DFT results

We ran DFT-r2SCAN on Li6Si2O7 (space group R-3) and found that its unit cell volume (hexagonal axes, Z = 3) is 555.8 Å³.
When YCrB4 (space group Cmmm) is calculated with DFT-PBE, the unit cell volume (24 atoms) is 234.5 Å³ and the volume per atom is 9.770 Å³.
We ran r2SCANh on V2MgO6 (space group P-3) and found that its unit cell volume (9 atoms) is 92.25 Å³.
We ran MACE-MPA-0 (machine-learned potential) on Zn3S2Se (space group Imm2) and found that its unit cell volume (12 atoms) is 256.0 Å³.
We ran DFT-HSE06 on Bi2SrBaO2Te3 (space group Cm) and found that its unit cell volume (Z = 2) is 537.0 Å³.
When TaW5Ti2 (space group I4/mmm) is calculated with SCAN+rVV10, the unit cell volume is 251.5 Å³ and the number of formula units Z is 2.
When YLi4SbO6 (space group C2) is calculated with SevenNet-l3i5 (machine-learned potential), the unit cell volume is 255.7 Å³ and the number of atoms in the cell is 24.
We ran DFT-PBEsol on NbC (space group P6_3/mmc) and found that its unit cell volume (Z = 2) is 51.62 Å³ and its volume per atom is 12.90 Å³.
We ran DFT-r2SCAN on Sn2In3Fe2Hf4 (space group P2/m) and found that its unit cell volume is 221.4 Å³ and its number of formula units Z is 1.
We ran DFT-r2SCAN on AuAgIn (space group P4/nmm) and found that its unit cell volume (Z = 2) is 116.0 Å³ and its volume per atom is 19.33 Å³.
When Co2Si (space group P6_3/mmc) is calculated with DFT-PBE, the unit cell volume (6 atoms) is 64.03 Å³.
When RuLuGe (space group Pnma) is calculated with DFT-r2SCAN, the unit cell volume (12 atoms) is 213.6 Å³.
We ran DFT-r2SCAN on Ba2PbO3 (space group P-1) and found that its unit cell volume is 269.5 Å³, its number of formula units Z is 2 and its volume per atom is 22.46 Å³.
When hexagonal GaTe (space group P6_3/mmc) is calculated with r2SCAN+D3(BJ), the unit cell volume is 243.3 Å³ and the number of formula units Z is 4.
We ran HSE06+D3 on SnCaTe2 (space group P4/mmm) and found that its unit cell volume is 122.1 Å³ and its number of atoms in the cell is 4.
We ran optB88-vdW on HfS2 (space group P6_3mc) and found that its unit cell volume (Z = 2) is 132.5 Å³.
When NiCu2Zn3 (space group P-3m1) is calculated with DFT-PBEsol, the unit cell volume is 144.3 Å³ and the number of formula units Z is 2.
When SrIrGa (space group P4/nmm) is calculated with DFT-r2SCAN, the unit cell volume (6 atoms) is 135.7 Å³ and the volume per atom is 22.62 Å³.
We ran DFT (LDA) on zinc-blende GaN (space group F-43m) and found that its unit cell volume is 88.64 Å³, its number of formula units Z is 4 and its volume per atom is 11.08 Å³.
We ran DFT-r2SCAN on AlAg (space group Amm2) and found that its unit cell volume is 214.2 Å³ and its number of formula units Z is 6.
When Sr2CrO5 (space group C2/m) is calculated with r2SCAN+U, the unit cell volume (32 atoms) is 516.2 Å³ and the volume per atom is 16.13 Å³.
We ran r2SCAN+U on Ti2CrF9 (space group C2) and found that its unit cell volume is 355.7 Å³ and its number of atoms in the cell is 24.
We ran LAK on TiHfSn2O6 (space group Amm2) and found that its unit cell volume is 277.7 Å³ and its number of formula units Z is 2.
We ran DFT-PBE on Ir2V2Ti3Si (space group P-4m2) and found that its unit cell volume is 116.2 Å³ and its number of atoms in the cell is 8.